DFT (r2SCAN) gives TiIr4Zn3 (space group I4/mmm) a density of states at the Fermi energy including spin-orbit interaction of 0.36 per eV per atom and a cohesion energy calculated with SO coupling of 4.82 eV/atom. Experiment gives UPtGa (P-62m) a = 7.063 Å (Fe2P type). DFT (PBEsol) gives UPtGa (space group P-62m) a lattice constant a of 6.898 angstrom, a length of lattice vector c of 4.091 angstrom, a mass per unit volume of 14.86 g/cm³, a mean distance to the closest neighbouring atom of 2.733 angstrom and an average distance d_avg from Pt to the 9 nearest atoms of 2.795 angstrom. r²SCAN+DMFT at 600 K with a fixed double counting predicts that Ta4MnC5 (space group R-3m) (double counting: fixed, bands: r2scan, kelvin: 600) has a magnetic-ion contribution to the states at the poorer edge of the DMFT gap (0 if there is no gap or a wide band sets it) of 0.00 %. DFT (r2SCAN) gives Ba2In15Sn2 (space group R-3m) a density of states at the Fermi energy including spin-orbit interaction of 0.42 per eV per atom. r²SCAN+rVV10 predicts that Ba2As2Se5 (space group P21) has a shear modulus of 16.2 GPa, a Young's modulus (Y) of 41.0 GPa, a Poisson coefficient of 0.27, a mass per unit volume of 5.19 g/cm³, a K of 29.7 GPa and an A^U of 0.51. DFT (r2SCAN) predicts that the Zr2TaAlC2(10-11) surface (space group P63/mmc) has an E_surf of 2.1 J/m^2. r²SCAN+U+rVV10 predicts that CoVI6 (space group C2/m) has a magnetic moment per atom of 0.5 Bohr magnetons per atom. r²SCAN+U gives MgMnTaO6 (space group P42nm) a mass per unit volume of 6.19 g/cm³. Experiment gives Cu6Sn5 (C2/c) a formation enthalpy of -0.07293 eV/atom (η', 298 K). DFT (r2SCAN) predicts that eta′-Cu6Sn5 has a formation energy of 0.0 eV/atom. r²SCAN+rVV10 gives C30H40Br2O2S2 (space group P-1) a 2p orbital population per C atom (occupied states) of 2.9, a C 2p-band center vs. VBM (occupied states) of -5.42 eV, a 1s orbital population per H atom (occupied states) of 0.7, a H 1s-band center vs. VBM (occupied states) of -5.61 eV, a 2p orbital population per O atom (occupied states) of 4.2 and an O 2p-band center vs. VBM (occupied states) of -4.91 eV. r²SCAN+rVV10 gives Ca4MgSe5 (space group R-3m) a dE_g/dP of -42.6 meV/GPa, a calculated band gap volume deformation potential of 2.40 eV, a calculated hydrostatic deformation potential of the lowest direct gap (dE/d ln V) of 1.13 eV and a K of 56.2 GPa. r²SCAN + spin-orbit coupling gives MgCd2O3 (space group Cc) a valence-band spin-splitting energy of 0.00 meV, a VB spin-splitting coefficient α of 0.05 eV Å and an energy separation of the spin-split conduction bands of 0.00 meV. DFT (PBEsol) gives YSc2InN4 (space group I-4m2) an effective mass of electrons of 0.28 m0. r²SCAN+rVV10 gives Cm ScAl3N4(010) [wurtzite (11-20)] on Cmcm InVO4(010) an ideal work of separation of 2.26 J/m^2, a shortest interatomic distance across the interface of 1.77 angstrom and an interfacial dipole energy of -1.94 eV. r²SCAN+U predicts that BaCoF5 (space group P212121) has an E_hull of 0.0 meV/atom and a mass per unit volume of 4.92 g/cm³. r²SCAN+rVV10 gives LaPuBr5 (space group P21/m) an E_hull of 21 meV/atom, an E_coh per atom of 4.26 eV/atom, a mass per unit volume of 5.85 g/cm³ and an energy of formation including the spin-orbit interaction of -2.035 eV/atom. r²SCAN+rVV10 gives RuAl(110) on a CaWO4(001) substrate (remark: this method failed its lab check) an ideal work of separation of 0.86 J/m^2, a work of adhesion (capped at twice the metal surface energy) of 0.86 J/m^2 and an equilibrium contact angle of 133 °. r²SCAN+rVV10 gives amorphous Si56La30Ti14 oxide (remark: a learned potential made the glass) a c_v (harmonic, 500 K) of 0.633 J g⁻¹ K⁻¹ and a c_v (harmonic, 600 K) of 0.665 J g⁻¹ K⁻¹. r²SCAN+rVV10 shifted to the HSE06 gap gives C32H28Br2N8O2 (space group P-1) an index of refraction at 589 nm along a principal axis tilted 39° from b of 1.63, a real part of the refractive index at 589 nm with the electric field 15° off the a axis of 1.87 and a principal index of refraction at λ = 589 nm with vibration direction 44° from c of 2.02. DFT (r2SCAN) predicts that ThCuIn (space group F-43m) has a plasma frequency of 1.31 eV, a square root of the mean-square Fermi velocity of 4.16 ×10⁵ m/s and a ρλ of 126 ×10⁻¹⁶ Ω m². DFT (r2SCAN) gives CaZr8Mo4Sn3B20 (space group P-3m1) a magnetic moment per atom of 0.0 Bohr magnetons per atom. r²SCAN+rVV10 predicts that BaYAuTe2S (space group Cmcm) has an electron mass parallel to the a-axis of 0.36 m0, a conduction-band effective mass along c of 0.79 m0 and an effective mass of electrons along the crystallographic b axis of 0.89 m0. DFT (r2SCAN) gives Ta3Mo2Ir (space group Cmmm) a formation energy of -0.4 eV/atom. r²SCAN+rVV10 gives Ba2CaSe3 (space group P-3m1) a specific heat capacity at constant volume c_V (T = 298 K) of 0.264 J g⁻¹ K⁻¹. DFT (r2SCAN) predicts that Ba2TaN3 (space group C2/c) has a hole effective mass at 29 degrees from the crystallographic a direction of 1.9 m0, a hole effective mass at 29° from the normal to the ab plane of 4.2 m0 and a m*_h,b of 5.9 m0. hybrid DFT (HSE06) gives K3PaO4 (space group P2/c) a calculated minimum direct band gap of 5.29 eV, a bandgap calculated with spin–orbit coupling (SOC) of 5.02 eV and a calculated lowest direct energy gap with spin–orbit effects of 5.08 eV. r²SCAN+U+rVV10 shifted to the HSE06 gap gives NaTl2TiBr6 (space group P-1) a calculated onset–gap separation (E_onset − E_gap) of 0.33 eV, a photon energy hν at the 10 per micron onset of direct absorption of 3.88 eV, an absorption coefficient at 589 nm from direct transitions of 0.00 per μm and a limiting efficiency of a 0.5-micrometre-thick solar cell based on the direct absorption spectrum of 3.0 %. DFT (r2SCAN) predicts that Cd2OSe (space group I-42d) has an E_hull of 84 meV/atom, an E_coh per atom of 2.80 eV/atom and a mass per unit volume of 6.16 g/cm³. DFT (r2SCAN) predicts that NaLiIrCl6 (space group P-31c) has a worst-axis ρ_0λ of 150 ×10⁻¹⁶ Ω m² and a transport spin polarisation of -100 %. r²SCAN+rVV10 with HSE06 band edges gives the La2Si2O7(011)/LaTaO4(001) interface, coincidence cell 2 a valence band offset (La2Si2O7 relative to LaTaO4) of 0.0448 eV and a conduction band offset (La2Si2O7 relative to LaTaO4) of 1.99 eV. hybrid DFT (HSE06) gives V4AuAlC2 (space group P-6m2) a volume of 12 Å³/atom. r²SCAN+rVV10 predicts that Sr2GaAlTe5 (space group Cmc21) has a mean net atomic charge of Sr from Bader analysis of 1.48 e, a mean net atomic charge of Ga from Bader analysis of 0.68 e, a mean net atomic charge of Al from Bader analysis of 1.87 e and a mean net atomic charge of Te from Bader analysis of -1.10 e.